Simulation summary

crystal & theory & remark & result \\
\hline
trigonal Sb$_2$Te(0001)/orthorhombic Cu$_3$Sn(021) & r²SCAN+rVV10 & - & work of separation (WoS) 0.74 J m⁻²; d$_{min}$ (film–substrate) 2.60 angstrom; Φ(Sb$_2$Te) − Φ(Cu$_3$Sn) -0.33 eV \\
Ti-terminated Ti$_2$SC(0001) covered by Pb(111) & r²SCAN+rVV10 & - & interfacial cleavage energy 2.75 J m⁻²; adhesion work (no more than twice the surface energy of the metal) 0.931 J m⁻²; Young–Dupré contact angle 0 °; interface spacing 2.41 angstrom \\
P63/mmc BN(0001) on Pmc21 ScAlN2(010) [wurtzite (10-10)] & r²SCAN+rVV10 & - & work of separation (WoS) 0.67 J m⁻²; d$_{min}$ (film–substrate) 1.62 angstrom; interface dipole barrier 0.29 eV \\
cubic LaN(100)/tetragonal SnO(001) & r²SCAN+rVV10 & - & work of separation (WoS) 0.49 J m⁻²; d$_{min}$ (film–substrate) 3.58 angstrom; interface dipole barrier -0.84 eV \\
P63/mmc Mg(10-11) on P4/mbm Mo3B2(100) & r²SCAN+rVV10 & - & work of separation (WoS) 3.03 J m⁻²; d$_{min}$ (film–substrate) 2.40 angstrom; Φ(Mg) − Φ(Mo$_3$B$_2$) -0.701 eV \\
F-43m BeTe(110) on Pnma GeSe(100) & r²SCAN+rVV10 & - & work of separation (WoS) 0.252 J m⁻²; d$_{min}$ (film–substrate) 3.50 angstrom; interface dipole barrier -0.157 eV \\
hexagonal Zr(10$\bar{1}$1)/monoclinic Ga$_4$GeO$_8$(20$\bar{1}$), coincidence cell 2 & r²SCAN+rVV10 & this method failed a lab check: work of separation & work of separation (WoS) 1.75 J m⁻² \\
P4/mmm Sr2Nb5O9(001) on Pnma NiSi(001), fit 2 & r²SCAN+rVV10 & - & work of separation (WoS) 1.36 J m⁻²; d$_{min}$ (film–substrate) 1.73 angstrom; Φ(Sr$_2$Nb$_5$O$_9$) − Φ(NiSi) -3.03 eV \\
trigonal BaMg$_2$Bi$_2$(0001)/hexagonal WSe$_2$(0001) & r²SCAN+rVV10 & - & work of separation (WoS) 0.36 J m⁻²; d$_{min}$ (film–substrate) 3.00 angstrom \\
orthorhombic Ca$_3$SiO(110)/trigonal ZrSe$_2$(0001) & r²SCAN+rVV10 & - & work of separation (WoS) 1.12 J m⁻²; d$_{min}$ (film–substrate) 2.41 angstrom; interface dipole barrier -2.53 eV \\
monoclinic MoO$_2$(10$\bar{1}$)/tetragonal MgH$_2$(100) & r²SCAN+rVV10 & this method failed a lab check: work of separation & work of separation (WoS) 2.23 J m⁻² \\
tetragonal WO$_3$(001)/orthorhombic TiP$_2$S$_6$(100) & r²SCAN+rVV10 & - & work of separation (WoS) 0.23 J m⁻²; d$_{min}$ (film–substrate) 1.61 angstrom; interface dipole barrier 0.53 eV \\
rhombohedral CuAlO$_2$(01$\bar{1}$2)/cubic NiO(100) & r²SCAN+rVV10 & - & work of separation (WoS) 2.06 J m⁻²; d$_{min}$ (film–substrate) 1.95 angstrom; interface dipole barrier 0.973 eV \\
cubic PbTe(111)/cubic PbF$_2$(111), coincidence cell 3 & r²SCAN+rVV10 & - & work of separation (WoS) 0.247 J m⁻²; d$_{min}$ (film–substrate) 2.57 angstrom; interface dipole barrier 0.169 eV \\
rhombohedral Sb$_2$Te$_3$(0001)/rhombohedral Bi$_2$Te$_2$Se(0001) & r²SCAN+rVV10 & - & work of separation (WoS) 0.32 J m⁻²; d$_{min}$ (film–substrate) 3.92 angstrom \\
Ru(0001) on YOF(0001) (rhombohedral oxyfluoride structure) & r²SCAN+rVV10 & this method failed a lab check: a work of adhesion's change between two substrates & interfacial cleavage energy 0.630 J m⁻²; adhesion work (no more than twice the surface energy of the metal) 0.626 J m⁻²; Young–Dupré contact angle 144 ° \\
P63/mmc YSF(10-10) on P-4m2 AlGaAs2(100) [zincblende (110)] & r²SCAN+rVV10 & - & work of separation (WoS) 0.893 J m⁻²; d$_{min}$ (film–substrate) 2.27 angstrom; interface dipole barrier -0.135 eV \\
Pm-3m NbO(100) on Imma BaAg2(011) & r²SCAN+rVV10 & - & work of separation (WoS) 1.44 J m⁻²; d$_{min}$ (film–substrate) 2.70 angstrom; Φ(NbO) − Φ(BaAg$_2$) 1.16 eV \\
tetragonal LaOF(101)/orthorhombic CaSO$_4$(100) & r²SCAN+rVV10 & - & work of separation (WoS) 0.566 J m⁻²; d$_{min}$ (film–substrate) 2.27 angstrom; interface dipole barrier -0.604 eV \\
cubic Cu$_{15}$Si$_4$(110)/cubic CuAu$_3$(110) & r²SCAN+rVV10 & - & work of separation (WoS) 2.88 J m⁻²; d$_{min}$ (film–substrate) 2.32 angstrom; Φ(Cu$_{15}$Si$_4$) − Φ(CuAu$_3$) -0.269 eV \\
cubic BeTe(110)/tetragonal AlInAs$_2$(112) [zincblende (110)] & r²SCAN+rVV10 & - & interfacial separation energy per unit area 1.37 J m⁻²; closest approach of atoms across the junction 2.22 angstrom; interface dipole potential step 0.01 eV \\
P31c Si3N4(10-10) on Pm-3m Ca3PN(110) & r²SCAN+rVV10 & - & work of separation (WoS) 2.69 J m⁻²; d$_{min}$ (film–substrate) 1.65 angstrom; interface dipole barrier 1.29 eV \\
cubic NaF(100)/tetragonal PrOBr(001) & r²SCAN+rVV10 & - & work of separation (WoS) 0.18 J m⁻²; d$_{min}$ (film–substrate) 3.00 angstrom; interface dipole barrier -0.09 eV \\
cubic SmRh(111)/orthorhombic BaCu$_2$Se$_2$(001) & r²SCAN+rVV10 & this method failed a lab check: work of separation & work of separation (WoS) 2.77 J m⁻² \\